Simulation summary

- trigonal HfCu₂As₂ (P3̄m1): r2SCAN meta-GGA volume of the conventional unit cell 84.30 Å³, number of formula units Z 1
- D019 WIr3 (P63/mmc): DFT (PBEsol) unit-cell volume 114.4 Å³, number of formula units Z 2
- triclinic RhTiS₃ (P1): r²SCAN+rVV10 cell volume 1257 Å³, number of atoms in the cell 75
- cubic CdZnIn₄O₈ (F4̄3m): SevenNet-0 (machine-learned potential) cell volume (56 atoms) 778.4 Å³